{"formula": "fcc gold(111) on a tetragonal copper aluminum disulfide (110) substrate, fit 2", "xc": "r²SCAN+rVV10", "remark": "this method failed a lab check: work of separation", "work of separation [J m-2]": 0.920}
{"formula": "ordered SnS1.75Te0.25", "sg": "R3m", "xc": "DFT-LDA", "remark": "without LO-TO splitting", "maximum zone-center phonon frequency (no LO-TO splitting) [cm^-1]": 307}
{"formula": "AgAlCr4Te8", "sg": "F-43m", "xc": "r²SCAN+rVV10", "occupation n_4d per Ag atom": 9.9, "barycentre of the filled part of the Ag 4d band referenced to the valence band edge Ev [eV]": -4.42, "occupation n_3p per Al atom": 1.8, "occupation n_3d per Cr atom": 4.8, "barycentre of the filled part of the Cr 3d band referenced to the valence band edge Ev [eV]": -2.32, "occupation n_5s per Te atom": 1.8}
{"formula": "Ta3V4Sn", "sg": "P4/mmm", "case": "119Sn nuclear gamma resonance (NGR) spectrum", "xc": "r2SCAN meta-GGA", "Sn isomer shift relative to CaSnO3 or SnO2 [mm/s]": 1.32, "quadrupolar splitting for Sn [mm/s]": -0.16, "Sn-site Vzz [×10²¹ V/m²]": 1.98, "EFG asymmetry parameter η at the Sn site": 0.00}
{"formula": "TlSeO2F", "sg": "P21/m", "xc": "r²SCAN+rVV10 shifted to the HSE06 gap", "threshold energy for direct absorption of 1 per micrometer [eV]": 3.88, "calculated absorption edge offset above Eg [eV]": 0.13, "threshold energy for direct absorption of 10 per micrometer [eV]": 4.00, "direct contribution to the absorption coefficient at 589 nm [per μm]": 0.00, "photovoltaic efficiency limit of a 0.5 μm film from direct optical transitions [%]": 0.1}
{"formula": "K2Zr(PO4)2", "sg": "P-3", "xc": "r2SCAN meta-GGA", "Zr quadrupolar coupling constant CQ (absolute value) [MHz]": 1.20, "highest ν_NQR(Zr) [MHz]": 0.361, "P-site Vzz [×10²¹ V/m²]": -2.81, "EFG asymmetry parameter η at the P site": 0.00}
{"formula": "Li3LuSb2", "sg": "P-3m1", "xc": "r²SCAN shifted to the HSE06 gap", "ordinary index no at 589 nm (E ⊥ c)": 5.91, "refractive index n in the crystallographic c direction at λ = 589 nm": 3.66}
{"formula": "2H-tin disulfide", "sg": "P-3m1", "case": "antisite Sn on the S sublattice", "xc": "HSE06 hybrid DFT", "remark": "further charges may be stable", "(4+/2+) thermodynamic transition level above the valence band edge [eV]": 1.30, "(4+/2+) thermodynamic transition level below the conduction band edge [eV]": 1.10, "(2+/0) thermodynamic transition level above the valence band edge [eV]": 1.70, "(2+/0) thermodynamic transition level below the conduction band edge [eV]": 0.69, "(0/2-) thermodynamic transition level above the valence band edge [eV]": 2.10, "(0/2-) thermodynamic transition level below the conduction band edge [eV]": 0.30}
{"formula": "pyrochlore lanthanum hafnate", "xc": "DFT-LDA", "heat of formation [eV per atom]": -3.88}
{"formula": "TlInO3", "sg": "R-3", "xc": "r²SCAN shifted to the HSE06 gap", "calculated absorption edge offset above Eg [eV]": 0.54, "threshold energy for direct absorption of 10 per micrometer [eV]": 2.56, "direct contribution to the absorption coefficient at 589 nm [per μm]": 5.0, "photovoltaic efficiency limit of a 0.5 μm film from direct optical transitions [%]": 20.7}
{"formula": "Na3DyCl6", "sg": "P21/c", "case": "Mg incorporated on the Dy sublattice", "xc": "r²SCAN+rVV10 with HSE06 band edges", "number of unpaired electrons outside 4f shells in charge state +1": 0.00, "number of unpaired electrons outside 4f shells in charge state 0": 1, "number of unpaired electrons outside 4f shells in charge state -1": 0.00}
{"formula": "Fr2NbNiS4", "sg": "Fddd", "xc": "r²SCAN+rVV10", "Fr-site Vzz [×10²¹ V/m²]": -8.68, "EFG asymmetry parameter η at the Fr site": 0.73, "Ni-site Vzz [×10²¹ V/m²]": -17.3, "EFG asymmetry parameter η at the Ni site": 0.17, "Ni quadrupolar coupling constant CQ (absolute value) [MHz]": 67.7, "highest ν_NQR(Ni) [MHz]": 34.0}